WSeS in P6̄m2 by r²SCAN+rVV10 -> spontaneous polarisation 0.0 μC/cm²
Mg₃Hf₃NiPd₅ in Cmm2, at 4 GPa by HSE12s -> density of states within about 0.4 eV of the Fermi level 0.446 states/eV per atom
BaCa3 in Pmmm by r2SCAN meta-GGA -> field gradient Vzz (Ba) 6.56 ×10²¹ V/m², field gradient's asymmetry (Ba) 0.19, quadrupole coupling size (Ba) 37.4 MHz, highest NQR line (Ba) 18.8 MHz
Rb₄RhSbCl₁₂ in P4/mmm by r²SCAN+rVV10 -> field gradient Vzz (Sb) -0.062 ×10²¹ V/m², field gradient's asymmetry (Sb) 0.00, quadrupole coupling size (Sb) 0.814 MHz, highest NQR line (Sb) 0.244 MHz
CaRuVO₆ in P3̄1c by r2SCAN meta-GGA -> energy above hull 67 meV/atom, cohesive energy 5.52 eV/atom, density 4.35 g/cm³
V₃MoO₆ in R3̄, ion: Cu, by: interstitial, directions: 1 by a search for hops corrected in HSE06 (with a learned potential, which alone relaxed some or all structures) -> migration barrier for interstitial Cu along the easiest path, by HSE06 0.888 eV
Fe2Sc2O7 in Fd-3m by r²SCAN+U -> states at the Fermi level 0.17 per eV per atom
Cr₄Al₂SiC in P6̄m2, at 6 GPa by BEEF-vdW -> density of states within about 0.4 eV of the Fermi level 0.927 states/eV per atom, spin polarisation near the Fermi level 1.38 %, largest spin moment on one atom 0.427 μB
CoNi2PdN in P4/mmm by r2SCAN meta-GGA -> wavelength (dip in reflectance) 410 nm, reflectance (dip in reflectance) 38 %
LaB3O6 in P21/c by r2SCAN meta-GGA -> electron Frohlich coupling 16.4, hole Frohlich coupling 6.90, mean longitudinal polar phonon 65 meV
Sr₂Ag(PO₄)₂ in C2/m, at 300 K by r2SCAN meta-GGA -> lattice thermal conductivity within one 100 nm grain (a) 1.9 W/(m K), lattice thermal conductivity within one 100 nm grain (b) 2.0 W/(m K), lattice thermal conductivity within one 100 nm grain (c) 1.6 W/(m K)
Dy₂Mo₃O₁₀(SeO₃)₂·H₂O in P2₁/m by r2SCAN meta-GGA -> field gradient Vzz (H) 3.50 ×10²¹ V/m², field gradient's asymmetry (H) 0.15, quadrupole coupling size (H) 0.242 MHz, highest NQR line (H) 0.191 MHz
AsSe₂ in C2 by r²SCAN and r²SCAN+rVV10 (remark: signs depend on the cell's orientation) -> Pockels coefficient (r63) 0.33 pm/V, Pockels coefficient (r61) -0.21 pm/V
AgHg₃SbO₆ in R3̄c by r2SCAN meta-GGA -> field gradient Vzz (Ag) -7.51 ×10²¹ V/m², field gradient's asymmetry (Ag) 0.00, field gradient Vzz (Sb) -0.161 ×10²¹ V/m², field gradient's asymmetry (Sb) 0.00, quadrupole coupling size (Sb) 2.11 MHz, highest NQR line (Sb) 0.633 MHz
monoclinic ZrO₂ in P2₁/c, Zr-site La next to O-site Cl by r2SCAN meta-GGA -> metastable transition level above valence band (+4/+3) -0.06 eV, metastable transition level above valence band (+3/+2) -0.25 eV, metastable transition level above valence band (+2/+1) -0.06 eV, metastable transition level above valence band (+1/0) 0.03 eV
FeSi2 in Cmce, Ag substituting for Fe (site 2 of 2), 1 in 8 by TASK -> net spin moment of the cell 3.003 μB, largest spin moment on one atom 1.034 μB
MnNi₃ in R3̄m by r2SCAN meta-GGA -> bulk modulus 187 GPa
Ir₃Si₄(100) [Pnma]/CaSO₄(001) [Cmcm] interface by r²SCAN+rVV10 -> shortest distance across 1.83 Å, interface dipole 1.49 eV
Ni₃S₂(011̄2) [R32]/P₂O₅(100) [Pnma] interface by r²SCAN+rVV10 -> shortest distance across 2.17 Å, interface dipole 0.986 eV
HfTiS3Se in Pm, +0.5% biaxial strain in the (100) plane by r²SCAN+D3(BJ) -> energy relative to the unstrained cell 0.485 meV/atom, mean in-plane stress, positive in tension 0.858 GPa
Ca₅Ge₃O₁₁ in P1̄ by HSE06 hybrid DFT -> calculated least direct gap 5.19 eV, calculated band gap with spin-orbit coupling 5.19 eV
SrY₂Ru in P4/mmm by r2SCAN meta-GGA -> energy above hull 88 meV/atom, cohesive energy 4.24 eV/atom, density 5.03 g/cm³
PrV₂Al₂₀ in Fd3̄m, neutral vacant Al site, site 16c at 0 0 0, Al-rich by r2SCAN meta-GGA -> formation energy 0.34 eV
TlHg₃As₂Cl₃ in Pbcm by r²SCAN+rVV10 -> nearest neighbours (As–As) 2.39 Å, nearest neighbours (Hg–As) 2.52 Å, nearest neighbours (Hg–Cl) 2.80 Å, nearest neighbours (Tl–Cl) 2.99 Å
SbCl₅ in P2₁/c, at 2 GPa by HISS -> calculated band gap 3.56 eV
HgCdTe2 in P3m1 by r²SCAN+rVV10 -> compliances at 0 K (S11 + S12) 13.5 1/TPa, compliances at 0 K (S13) -5.33 1/TPa, compliances at 0 K (S33) 18.1 1/TPa
MgCN₂ in R3̄m, -2% uniaxial strain along [11-20] by PET-MAD-S 1.6 (machine-learned potential) -> volume 10.7 Å³ per atom
Ag₂BAsS₄ in Pmn2₁ by HSE06 hybrid DFT -> calculated band gap 1.95 eV
Ba₂Al₄Si₃As in P4̄m2 by PET-MAD-S 1.6 (machine-learned potential) -> formation energy -0.35 eV per atom
LaOAt in P4/nmm, two-dimensional crystal, 1 layer by r²SCAN+D3(BJ) -> surface ionization energy 6.24 eV
In in R3̄m by r2SCAN meta-GGA -> width of hyperbolic range 0.00 eV, mean interband ε2 from 800 to 2500 nm 67
BaAl₂(P₂O₇)₂ in P1̄, vacant O site, site 2i at 0.07 0.68 0.26, in the growth that favours it most by r²SCAN with HSE06 band edges -> formation energy with Fermi level in mid gap 1.52 eV